Calculated properties

We ran r²SCAN on cubic GaRhRuZr in F-43m and found that its elastic shear modulus is 98.2 GPa, its elastic modulus (E) is 254 GPa, its Poisson's ratio is 0.29, its volumetric mass density is 9.86 g cm⁻³, its modulus of hydrostatic compression is 206 GPa and its elastic anisotropy (universal index) is 0.00.

When orthorhombic Y(HSeO3)(SeO3)·2H2O in P212121 is calculated with r2SCAN+rVV10, the in-plane electron effective mass is 5.2 m0, the n-type DOS effective mass is 7.5 m0, the electron effective density of states (Nc) at 300 K is 5.2e+20 per cm³, the energy difference between the first and second conduction bands is 0.00 eV, the hole effective mass is 6.4 m0 and the in-plane hole effective mass m*_h,∥ is 4.5 m0.

We ran r2SCAN+rVV10 with HSE06 band edges on interstitial Se in LiInSe2 in Pna21 (in the growth that favours it most) and found that its defect formation energy at mid-gap is 1.36 eV.

We ran r²SCAN on C54 NbSi2 and found that its formation enthalpy is -0.51 eV atom⁻¹. As measured, NbSi2 (P6222) has a formation enthalpy of -0.464 eV/atom (298 K).

When hexagonal Cr3RbS3 in P63/m is calculated with r²SCAN, the EFG tensor eigenvalue V_zz for Rb is 2.69 ×10²¹ V/m², the quadrupole asymmetry parameter for rubidium is 0.00, the absolute value of eQV_zz/h at the rubidium nucleus is 8.68 MHz, the highest nuclear quadrupole resonance frequency of rubidium is 4.34 MHz, the EFG tensor eigenvalue V_zz for Cr is -2.61 ×10²¹ V/m² and the quadrupole asymmetry parameter for chromium is 0.80.

When C on N's site in Ca3Al2N4 in C2/c (site 8f at 0.12 0.32 0.02) is calculated with HSE, the E(+1/0) - E_VBM is 0.46 eV, the E_CBM - E(+1/0) is 3.29 eV, the E(0/-1) - E_VBM is 1.40 eV and the E_CBM - E(0/-1) is 2.35 eV.

When tetragonal Pd12Zr3Mg in P4/mmm is calculated with r²SCAN, the stiffness matrix element C11 is 252 GPa, the stiffness matrix element C12 is 132 GPa, the stiffness matrix element C13 is 132 GPa, the stiffness matrix element C33 is 240 GPa, the stiffness matrix element C44 is 97.0 GPa and the stiffness matrix element C66 is 97.4 GPa.

We ran r2SCAN+rVV10 with HSE06 band edges on Se on P's site in AgIn3P2Se2 in P-4m2 (in the growth that favours it most) and found that its ΔE_f(q = +1) with the Fermi energy at the VBM is -0.44 eV and its ΔE_f(q = 0) with the Fermi energy at the VBM is 0.49 eV.

We ran r2SCAN+U on rhombohedral UCsBr6 in R-3m and found that its net magnetic moment μ is 0.00 μB/atom.

We ran r²SCAN on triclinic WZn2CuO6 in P1 and found that its Cu spin moment magnitude (with SOC) is 0.66 Bohr magnetons.

When CoGa5 in I4/mcm is calculated with r²SCAN, the volume-normalised absorption cross-section of a small spherical particle in water over 400–700 nm is 6.5 μm²/μm³ and the volume-normalised absorption cross-section of a small spherical particle in water over 700–1350 nm is 1.7 μm²/μm³.

When rhombohedral ordered Ta0.5Nb0.5C in R-3m is calculated with r²SCAN, the elastic shear modulus is 224 GPa and the elastic modulus (E) is 546 GPa.